Computed values

| compound | space group | method | result |
|---|---|---|---|
| Y4Rh2In5 | P2/m | r²SCAN | energy above hull (E_hull) 65 meV/atom; E_coh 4.28 eV atom⁻¹; total DOS at the Fermi energy 0.54 per eV per atom; unrenormalised electronic heat capacity coefficient 14.1 mJ/(mol K²); crystal density 7.12 g/cc |
| Th3AlC3 | P4/mmm | r²SCAN | energy above hull (E_hull) 6 meV/atom; E_coh 6.77 eV atom⁻¹; total DOS at the Fermi energy 0.30 per eV per atom; unrenormalised electronic heat capacity coefficient 4.97 mJ/(mol K²); crystal density 9.46 g/cc; E_form (SOC) -0.458 eV atom⁻¹ |